- stannite-type ZnAg₂GeS₄, temperature: 900, bands: hse06, carriers: holes, doping: 19: perturbation theory (r²SCAN) electronic contribution to the dielectric constant as entered in AMSET 6.6